Computed values

| Compound | Space group | Functional | Result |
|---|---|---|---|
| RbPb2NpBr8 | P2/m | r²SCAN+rVV10 | unit cell volume (Z = 1) 450.8 Å³; volume per atom 37.57 Å³ |
| Ni3PtGeSi3 | Pm | MACE-MPA-0 (machine-learned potential) | cell volume (Z = 1) 106.6 Å³ |
| ZnGeN2 | P-6m2 | PBE+D3(BJ) | unit cell volume 51.84 Å³; number of atoms in the cell 4 |
| FeTaO4 | P2/c | r²SCAN+U+rVV10 | conventional cell volume 130.3 Å³; number of atoms in the cell 12 |
| CuNiPtZr | Pmmm | r2SCAN | unit cell volume (4 atoms) 58.42 Å³; volume per atom 14.61 Å³ |
| Sn2Zn3Ru2 | Pnma | r²SCAN+rVV10 | conventional cell volume 462.0 Å³; number of atoms in the cell 28; volume per atom 16.50 Å³ |
| Pd5TiZr2 | I4/mmm | PET-OMat-S (machine-learned potential) | unit cell volume (32 atoms) 549.2 Å³ |
| Ir2SmP2 | P3_121 | r2SCAN | conventional cell volume (15 atoms) 271.9 Å³ |
| Zn2Cd2MgS5 | Imm2 | r2SCAN | cell volume V 447.9 Å³; number of atoms in the cell 20 |
| CdGeAs2 | Pmm2 | PBEsol | unit cell volume 100.9 Å³; number of formula units Z 1 |
| Co21Fe2B6 | Fm-3m | MACE-MPA-0 (machine-learned potential) | volume of the conventional unit cell (Z = 4) 1138 Å³; volume per atom 9.809 Å³ |
| LaYCrO6 | P-1 | r2SCAN | cell volume 239.6 Å³; number of atoms in the cell 18 |
| WKCsBr6 | F-43m | r2SCAN | conventional cell volume (Z = 4) 1184 Å³; volume per atom 32.90 Å³ |
| GeSiO4 | I4_1/amd | WC | cell volume 226.9 Å³; number of formula units Z 4; volume per atom 9.453 Å³ |
| AlScY2N4 | C2/m | LDA | unit cell volume 188.3 Å³; number of formula units Z 2; volume per atom 11.77 Å³ |
| Lu2H2ClI3 | P3m1 | LDA | cell volume 175.8 Å³; number of formula units Z 1 |
| In8N4P2SbAs | Cm | PET-OMAD-S (machine-learned potential) | unit-cell volume (Z = 2) 678.1 Å³ |
| CaPbNb2O6 | P4/mmm | SevenNet-l3i5 (machine-learned potential) | volume of the conventional unit cell 135.3 Å³; number of formula units Z 1 |
| Mg3O5Te | P-1 | r²SCAN+rVV10 | unit cell volume (Z = 2) 227.5 Å³ |
| InGa3O6 | P-1 | r2SCAN | unit cell volume 227.4 Å³; number of formula units Z 2 |
| AlSc2YN4 | Pmm2 | r2SCAN | unit cell volume 93.16 Å³; number of formula units Z 1 |
| BaCaAu2Zn2 | P-3m1 | r²SCAN+SOC | conventional cell volume 146.7 Å³; number of atoms in the cell 6; volume per atom 24.44 Å³ |
| GaNiPtSc | P6_3mc | r2SCAN | unit-cell volume 125.9 Å³; number of atoms in the cell 8; volume per atom 15.74 Å³ |
| ScMg6AgS8 | Fm-3m | r2SCAN | unit cell volume 1160 Å³; number of formula units Z 4 |